Hf2RuGe2 [P4/mbm] was studied in HSE06, where its mean density of states in a window of roughly ±0.2 eV centred on EF equals 0.229 states/eV per atom. Within WC, hexagonal CuAg [No. 191] is found to have a mean density of states in a window of roughly ±0.2 eV centred on EF of 0.318 states/eV per atom. trigonal Sc₂CH₂ [No. 164] (biaxially strained by +1% in the (0001) plane) was studied in HSE06, where its mean density of states in a window of roughly ±0.2 eV centred on EF equals 0.085 states/eV per atom, its strain energy equals 1.979 meV per atom and its half-trace of the in-plane stress tensor (compression negative) equals 2.900 GPa. Within r2SCAN, tetragonal SrRu₂Pb₂ [No. 139] is found to have a mean density of states in a window of roughly ±0.2 eV centred on EF of 0.558 states/eV per atom. Within PBEsol+SOC, LaCoAs [I41md] is found to have a mean density of states in a window of roughly ±0.2 eV centred on EF of 1.034 states/eV per atom. Within HSE06, monoclinic W₇Ru [No. 12] is found to have a mean density of states in a window of roughly ±0.2 eV centred on EF of 0.540 states/eV per atom. In2BNP2 [Cm] (-2.25% uniaxial strain along [001]) was studied in optPBE-vdW, where its mean density of states in a window of roughly ±0.2 eV centred on EF equals 0.034 states/eV per atom, its strain energy equals 2.980 meV per atom and its uniaxial stress σ (positive in tension) equals -2.355 GPa. Within PBEsol, RuPt [P4/mmm] is found to have a mean density of states in a window of roughly ±0.2 eV centred on EF of 1.337 states/eV per atom and a mean Fermi speed of 4.848 10⁵ m/s. hexagonal SrAuAs [No. 187] (biaxially strained by +2.4% in the (0001) plane) was studied in LDA (VWN), where its mean density of states in a window of roughly ±0.2 eV centred on EF equals 0.199 states/eV per atom and its mean Fermi speed equals 3.692 10⁵ m/s. tetragonal Hf₄MoPd [No. 123] was studied in OFR2, where its mean density of states in a window of roughly ±0.2 eV centred on EF equals 1.286 states/eV per atom. monoclinic Rh₃Ru₅ [No. 10] (pressurized to 6 GPa) was studied in vdW-DF2, where its mean density of states in a window of roughly ±0.2 eV centred on EF equals 0.999 states/eV per atom. Within LDA, cubic MnAu₂Sn [No. 225] is found to have a mean density of states in a window of roughly ±0.2 eV centred on EF of 0.349 states/eV per atom, a mean Fermi speed of 6.965 10⁵ m/s, a spin polarization near the Fermi level of -30.54 %, a maximum spin magnetic moment on a single atom of 3.667 μB, a magneto-crystalline anisotropy energy per atom (positive values indicate an easy axis) of 0.000 meV per atom and a K_MCA (> 0 for an easy axis) of 0.000 MJ/m³. Within PBEsol, tetragonal RuAl₅ [No. 123] (remark: doubtful) is found to have a mean density of states in a window of roughly ±0.2 eV centred on EF of 0.310 states/eV per atom. tetragonal TiTa₂Al₂ [No. 127] was studied in optB88-vdW, where its mean density of states in a window of roughly ±0.2 eV centred on EF equals 0.713 states/eV per atom. Within MS2, trigonal CuAl₂GeO₆ [No. 164] is found to have a mean density of states in a window of roughly ±0.2 eV centred on EF of 0.329 states/eV per atom, a spin polarization near the Fermi level of -94.36 % and a maximum spin magnetic moment on a single atom of 0.778 μB. Within optB86b-vdW, hexagonal ordered Sn₀.₅Ge₀.₅ [No. 187] (uniaxial strain ∥ [0001]: +1.5%, transverse dimensions constant) is found to have a mean density of states in a window of roughly ±0.2 eV centred on EF of 0.062 states/eV per atom.